{"formula": "LaAu₅Zn", "sg": "I4̄m2, No. 119", "xc": "r²SCAN", "remark": "elastically unstable", "density [g/cm³]": 14.4}
{"formula": "pyrite-type PtP₂", "xc": "r2SCAN+rVV10", "density [g/cm³]": 9.16, "cohesive energy [eV/atom]": 5.20, "lab value": "density 9.01 g/cm³ (298 K)"}
{"formula": "LiBiTi₂O₆", "sg": "P4mm, No. 99", "xc": "r²SCAN", "density [g/cm³]": 5.336, "mean distance to the nearest neighbour [Å]": 1.902, "lattice constant a [Å]": 5.298, "mean distance from the Li site to its 8 nearest neighbours [Å]": 2.505}
{"formula": "BaSc₃Ru₂Ge", "sg": "I4/mmm, No. 139", "xc": "r²SCAN", "density [g/cm³]": 6.00, "energy above competing phases [meV/atom]": -6, "cohesive energy [eV/atom]": 5.06, "states at Fermi level [per eV per atom]": 0.40}
{"formula": "TiVO₄", "sg": "P2/c, No. 13", "xc": "r2SCAN+U", "density [g/cm³]": 4.49}
{"formula": "non-crystalline TiO₂-WO₃-ZrO₂ (molar ratio 85:8:7)", "xc": "r2SCAN+rVV10", "remark": "a learned potential made the glass", "density [g/cm³]": 4.38}
{"formula": "Ca₃IrAg", "sg": "Fmmm, No. 69", "xc": "r²SCAN", "density [g/cm³]": 5.47}
{"formula": "ordered In₁.₇₅Ga₀.₂₅AsBi", "sg": "Pm, No. 6", "xc": "r²SCAN", "density [g/cm³]": 6.412, "mean distance to the nearest neighbour [Å]": 2.701, "lattice constant a [Å]": 7.807, "lattice constant b [Å]": 4.505, "lattice constant c [Å]": 15.02, "β of the conventional cell [°]": 100.0}
{"formula": "Pd₃InAs₃", "sg": "Pm, No. 6", "xc": "r2SCAN+rVV10", "density [g/cm³]": 8.64, "energy above competing phases [meV/atom]": 56, "cohesive energy [eV/atom]": 3.98, "states at Fermi level [per eV per atom]": 0.29}
{"formula": "AlAs", "sg": "P6₃mc, No. 186", "xc": "r²SCAN", "density [g/cm³]": 3.70, "energy above competing phases [meV/atom]": -624, "cohesive energy [eV/atom]": 3.85, "lab value": "AlAs (F-43m): cohesive energy 3.78 eV per atom (bulk 3D crystal); AlAs (phase not stated): density 3760 kg/m³, or 3.76 g/cm³ (4 K)"}
{"formula": "CuCrO₄", "sg": "Cmcm, No. 63", "xc": "r2SCAN+U+rVV10", "density [g/cm³]": 4.28, "energy above competing phases [meV/atom]": 20}
{"formula": "non-crystalline TiO₂-Ga₂O₃-SiO₂ (molar ratio 62.4:17.6:20)", "xc": "r2SCAN+rVV10", "remark": "a learned potential made the glass", "density [g/cm³]": 3.864, "Young's modulus [GPa]": 99.336, "mean coordination of the cations": 4.918, "mean bond length [Å]": 1.879, "formation energy [eV/atom]": -2.867}